1. Sc3Si5 [No. 43]: r²SCAN perceptual lightness L* 78, CIELAB a* 0.00, b* value 1, C* 1
2. Ba2AgAu3Zn4 [P-4m2]: r²SCAN perceptual lightness L* 83, CIELAB a* 3, b* value -1, C* 3
3. AgGa6Sn [No. 2]: r²SCAN perceptual lightness L* 92, CIELAB a* -1, b* value -1, C* 1
4. La3P2Te [No. 164]: r²SCAN+rVV10 perceptual lightness L* 61, CIELAB a* -1, b* value -3, C* 3
5. Ca2PtSi3 [No. 191]: r²SCAN perceptual lightness L* 69, CIELAB a* -5, b* value -4, C* 6
6. In7Sn5 [Pmm2]: r²SCAN perceptual lightness L* 95, CIELAB a* 0.00, b* value 0.00, C* 0.00
7. BaPt2As2 [No. 11]: r²SCAN perceptual lightness L* 71, CIELAB a* 3, b* value 12, C* 12
8. CuAsTe [No. 12]: r²SCAN perceptual lightness L* 74, CIELAB a* 1, b* value 5, C* 5
9. Hf3PtCu2Zn3 [No. 189]: r²SCAN perceptual lightness L* 82, CIELAB a* -6, b* value 6, C* 8
10. SrAgAuZn [No. 160]: r²SCAN perceptual lightness L* 87, CIELAB a* 0.00, b* value 5, C* 5
11. MgZrIn [Amm2]: r²SCAN perceptual lightness L* 75, CIELAB a* -1, b* value 1, C* 2
12. HfNiIr [No. 194]: r²SCAN perceptual lightness L* 77, CIELAB a* -3, b* value 6, C* 6
13. La2Au5Al3 [Ibam]: r²SCAN perceptual lightness L* 80, CIELAB a* 1, b* value 9, C* 9
14. Hf3RhC [No. 63]: r²SCAN perceptual lightness L* 77, CIELAB a* 0.00, b* value 4, C* 4
15. Mg6RhPd2 [No. 164]: r²SCAN perceptual lightness L* 82, CIELAB a* 1, b* value 2, C* 2
16. 1T-Nb2CS2 [No. 164]: r²SCAN+rVV10 perceptual lightness L* 65, CIELAB a* -3, b* value -6, C* 7
17. SrRuSi2 [No. 11]: r²SCAN perceptual lightness L* 71, CIELAB a* 0.00, b* value -2, C* 2
18. Ba2HfAs3 [Cmcm]: r²SCAN+rVV10 perceptual lightness L* 63, CIELAB a* 3, b* value -2, C* 3
19. FeCoRh2 [No. 123]: r²SCAN perceptual lightness L* 80, CIELAB a* 2, b* value -3, C* 4
20. Rh2PdIn3 [No. 164]: r²SCAN perceptual lightness L* 72, CIELAB a* 4, b* value 8, C* 9
21. AcSnH [Cmcm]: r²SCAN perceptual lightness L* 71, CIELAB a* 2, b* value -3, C* 3
22. SrAg6Zn2 [No. 123]: r²SCAN perceptual lightness L* 93, CIELAB a* -1, b* value 3, C* 3
23. V2WRh9 [No. 166]: r²SCAN perceptual lightness L* 88, CIELAB a* -1, b* value -1, C* 2
24. SrPt2SnBi [No. 11]: r²SCAN+rVV10 perceptual lightness L* 79, CIELAB a* 0.00, b* value 11, C* 11